compound & symmetry & expt. & method & heat capacity at constant pressure at 300 K by r2SCAN [J/(mol K)] \\
\hline
BeGeP2 & I-42d & - & r2SCAN, quasi-harmonic to first order, at constant pressure, with the electrons' part, if any & 79.2 \\
Cu$_{4}$Cd$_{2}$Zn & R-3 & - & r2SCAN, quasi-harmonic to first order, at constant pressure, with the electrons' part, if any & 177.1 \\
UTcC$_{2}$ & Pnma & - & r2SCAN, quasi-harmonic to first order, at constant pressure, with the electrons' part, if any & 82.4 \\
YIn$_{3}$S$_{6}$ & P2$_{1}$/m & - & r2SCAN+rVV10, quasi-harmonic to first order, at constant pressure, with the electrons' part, if any & 233 \\
Mg$_{3}$HfNi$_{8}$Ga$_{4}$ & Pmmm & - & r2SCAN, quasi-harmonic to first order, at constant pressure, with the electrons' part, if any & 389 \\
Sc$_{6}$Ni$_{18}$Ge$_{11}$ & Immm & - & r2SCAN, quasi-harmonic to first order, at constant pressure, with the electrons' part, if any & 844 \\
TmCoC2 & Amm2 & - & r2SCAN, quasi-harmonic to first order, at constant pressure, with the electrons' part, if any & 75.2 \\
Ba$_{2}$LaMn$_{3}$O$_{7}$ & Pmmm & - & r2SCAN, quasi-harmonic to first order, at constant pressure, with the electrons' part, if any & 286 \\
CaGeO$_{3}$ & I4$_{1}$/a & - & r2SCAN, quasi-harmonic to first order, at constant pressure, with the electrons' part, if any & 94.5 \\
Zn$_{3}$V$_{2}$O$_{8}$ & Cmce & - & r2SCAN, quasi-harmonic to first order, at constant pressure, with the electrons' part, if any & 250 \\
ScAl3O6 & C2/m & - & r2SCAN, quasi-harmonic to first order, at constant pressure, with the electrons' part, if any & 166 \\
V$_{3}$B$_{2}$ & P4/mbm & - & r2SCAN, quasi-harmonic to first order, at constant pressure, with the electrons' part, if any & 91.5 \\
ScHg2Sn & P4/mmm & - & r2SCAN+rVV10, quasi-harmonic to first order, at constant pressure, with the electrons' part, if any & 103.6 \\
Co$_{7}$Ni$_{2}$ & P-31m & - & r2SCAN, quasi-harmonic to first order, at constant pressure, with the electrons' part, if any & 217.8 \\
AlSb & - & heat capacity = 46.4 J/(mol K) (zincblende, 298.15 K) & r2SCAN+rVV10, quasi-harmonic to first order, at constant pressure, with the electrons' part, if any & 45.4 \\
ZrTi$_{5}$N$_{4}$ & C2/m & - & r2SCAN, quasi-harmonic to first order, at constant pressure, with the electrons' part, if any & 199 \\
zincblende AlP & - & heat capacity = 42.04 J/(mol K) (298.15 K) & r2SCAN, quasi-harmonic to first order, at constant pressure, with the electrons' part, if any & 41.0 \\
Y$_{2}$Ni$_{2}$Hg & Cmmm & - & r2SCAN, quasi-harmonic to first order, at constant pressure, with the electrons' part, if any & 125.5 \\
MgNiP & Pnma & - & r2SCAN, quasi-harmonic to first order, at constant pressure, with the electrons' part, if any & 70.2 \\
BeZn2GeP2Se2 & P-4m2 & - & r2SCAN, quasi-harmonic to first order, at constant pressure, with the electrons' part, if any & 176.8 \\
Ti$_{4}$MoC$_{5}$ & R-3m & - & r2SCAN, quasi-harmonic to first order, at constant pressure, with the electrons' part, if any & 179 \\
Cr$_{4}$GaAlC$_{2}$ & P-6m2 & - & r2SCAN, quasi-harmonic to first order, at constant pressure, with the electrons' part, if any & 164.0 \\
Sr$_{5}$Sn$_{2}$As$_{6}$ & Pbam & - & r2SCAN+rVV10, quasi-harmonic to first order, at constant pressure, with the electrons' part, if any & 318 \\
Ba$_{3}$(AsO$_{4}$)$_{2}$ & R-3m & heat capacity = 257.2 J/(mol K) (298.15 K) & r2SCAN, quasi-harmonic to first order, at constant pressure, with the electrons' part, if any & 261 \\